Calculated properties

CuPtRhS₄ (Imma, No. 74) | r²SCAN + SOC (remark: The undoped crystal's own electrons and holes change the coefficient by 10 μV/K or more up to 10¹⁹ per cm³ at 600 K and up to 10²⁰ at 900 K, and the second set's often at heavier doping and lower temperature too. Those values, of which some even have their sign reversed, hang on the gap, and on giving electrons and holes the same relaxation time. r2SCAN usually makes a gap too narrow. HSE06 gives these bands a gap of 1.32 eV) | intrinsic Seebeck coefficient at 600 K -434 μV/K | intrinsic Seebeck coefficient at 900 K -319 μV/K
Pt3Ge (I4/mcm) | r²SCAN + SOC (remark: The undoped crystal's own electrons and holes change the coefficient by 10 μV/K or more up to 10²¹ per cm³ at 300 K, up to 10²¹ at 600 K and up to 10²¹ at 900 K, and the second set's often at heavier doping and lower temperature too. Those values hang on the overlap, and on giving electrons and holes the same relaxation time. HSE06 gives these bands no gap) | Seebeck coefficient Sa of the undoped material at room temperature 32 μV/K | Seebeck coefficient Sa of the undoped material at 600 K 17 μV/K | Seebeck coefficient Sa of the undoped material at 900 K 4 μV/K | Sc (undoped, 300 K) 48 μV/K | Sc (undoped, 600 K) 57 μV/K | Sc (undoped, 900 K) 47 μV/K
ordered Mg₀.₂₅Hg₀.₂₅Cd₀.₅Se (I4̄2m, No. 121) | HSE06 + SOC | Seebeck coefficient Sa of the undoped material at 900 K -613 μV/K | Sc (undoped, 900 K) -591 μV/K
BaSr₃Bi₂O (I4mm, No. 107) | r²SCAN + SOC (remark: The undoped crystal's own electrons and holes change the coefficient by 10 μV/K or more up to 10¹⁹ per cm³ at 900 K, and the second set's often at heavier doping and lower temperature too. Those values hang on the gap, and on giving electrons and holes the same relaxation time. r2SCAN usually makes a gap too narrow. HSE06 gives these bands a gap of 0.68 eV) | Seebeck coefficient Sa of the undoped material at room temperature 85 μV/K | Seebeck coefficient Sa of the undoped material at 600 K 40 μV/K | Seebeck coefficient Sa of the undoped material at 900 K 14 μV/K | Sc (undoped, 300 K) -782 μV/K | Sc (undoped, 600 K) -494 μV/K | Sc (undoped, 900 K) -302 μV/K